DFT results

According to r²SCAN+rVV10, La2AgBi [P4/mmm, tetragonal] has a modulus of elasticity in shear of 21.7 GPa, an E-modulus of 57.8 GPa, a Poisson ratio (ν) of 0.33, a mass per unit volume of 8.29 g/cm^3, a bulk modulus of 56.6 GPa and a universal elastic anisotropy index of 0.43. According to r²SCAN+rVV10, chalcopyrite MgSnAs2 [I-42d, tetragonal] has a modulus of elasticity in shear of 25 GPa and an E-modulus of 64 GPa. At the DFT (r2SCAN) level, Mn5Si [C2/m, monoclinic] shows a modulus of elasticity in shear of 81 GPa and an E-modulus of 196 GPa. According to DFT (r2SCAN), Sc2Fe9Al8 [R-3m] has a modulus of elasticity in shear of 90.9 GPa, an E-modulus of 219 GPa, a Poisson ratio (ν) of 0.20, a mass per unit volume of 5.04 g/cm^3, a bulk modulus of 122 GPa and a universal elastic anisotropy index of 0.49. According to DFT (r2SCAN), CaTi4(PO4)6 [R-3] has a modulus of elasticity in shear of 54 GPa and an E-modulus of 129 GPa. At the DFT (r2SCAN) level, Rh4Pd2In2C [P4/mmm, tetragonal] shows a modulus of elasticity in shear of 70.6 GPa, an E-modulus of 189 GPa, a Poisson ratio (ν) of 0.34, a mass per unit volume of 11 g/cm^3, a bulk modulus of 194 GPa and a universal elastic anisotropy index of 0.43. According to DFT (r2SCAN), ScTi2NiIr2Al3 [Amm2, orthorhombic] has a modulus of elasticity in shear of 77.3 GPa, an E-modulus of 201 GPa, a Poisson ratio (ν) of 0.30, a mass per unit volume of 8.05 g/cm^3, a bulk modulus of 165 GPa and a universal elastic anisotropy index of 0.27. According to DFT (r2SCAN), Sc4Ge2C [I4/mmm, tetragonal] has a modulus of elasticity in shear of 68.4 GPa, an E-modulus of 166 GPa, a Poisson ratio (ν) of 0.22, a mass per unit volume of 4.21 g/cm^3, a bulk modulus of 97.3 GPa and a universal elastic anisotropy index of 0.38.